{"formula": "Hf2Co2Ag", "sg": "P4/mbm", "xc": "r²SCAN", "cell volume [Å³]": 158.0, "number of atoms in the cell": 10}
{"formula": "NiCu₂AuSn₂", "sg": "I4mm", "xc": "GGA-PBE", "cell volume [Å³]": 204.2, "number of atoms in the cell": 12, "volume per atom [Å³]": 17.02}
{"formula": "Th₃Ge₂", "sg": "P4/mbm", "xc": "r²SCAN", "cell volume [Å³]": 266.3, "number of formula units Z": 2}
{"formula": "MgRhBi₂", "sg": "P3̄m1", "xc": "r²SCAN", "cell volume (Z = 1) [Å³]": 95.84, "volume per atom [Å³]": 23.96}
{"formula": "Ba₅In", "sg": "P4/mmm", "xc": "r²SCAN", "cell volume (6 atoms) [Å³]": 344.2}
{"formula": "beta-Si₃N₄", "xc": "GGA-PBEsol", "cell volume (14 atoms) [Å³]": 147.7, "volume per atom [Å³]": 10.55}
{"formula": "Be8HfTi3", "sg": "Fmmm", "xc": "PET-MAD-S 1.6 (machine-learned potential)", "cell volume (48 atoms) [Å³]": 571.5, "volume per atom [Å³]": 11.91}
{"formula": "HgCo₄Te₄", "sg": "I4/mmm", "xc": "r2SCAN+rVV10", "cell volume (18 atoms) [Å³]": 408.4, "volume per atom [Å³]": 22.69}